According to r2SCAN+rVV10, a NbBr<sub>4</sub>(11-1) slab in C2/m, monoclinic has an E<sub>surf</sub> of 0.28 J/m².
According to BEEF-vdW, an AgCu<sub>5</sub>(010) slab in Cmmm, orthorhombic (10.9 Å film) (remark: doubtful: it includes the strain energy of another functional's geometry) has an E<sub>surf</sub> of 1.40 J/m².
At the r2SCAN+rVV10 level, a PaTe<sub>5</sub>(021) slab in Cmcm, orthorhombic shows an E<sub>surf</sub> of 0.23 J/m².
According to DFT-r2SCAN, a Sn<sub>3</sub>GeO<sub>8</sub>(001) slab in Immm, orthorhombic (terminated by 2 O over Sn<sub>3</sub>GeO<sub>4</sub>) has an E<sub>surf</sub> of 1.26 J/m².
At the DFT-r2SCAN level, a thortveitite-type Sc<sub>2</sub>Si<sub>2</sub>O<sub>7</sub>(111) slab (terminated by O over ScO) shows an E<sub>surf</sub> of 1.26 J/m².
At the DFT-r2SCAN level, a Na<sub>3</sub>La<sub>9</sub>O<sub>3</sub>(BO<sub>3</sub>)<sub>8</sub>(10-10) slab in P-62m, hexagonal (terminated by half a plane of O over 2 La) shows an E<sub>surf</sub> of 1.28 J/m².
According to DFT-r2SCAN, the (130) surface of Sr3VO6 in Cmc21 (remark: may be polar) has an E<sub>surf</sub> of 0.69 J/m².
At the DFT-r2SCAN level, a HBO<sub>2</sub>(01-1) slab in P1, triclinic shows an E<sub>surf</sub> of 0.40 J/m².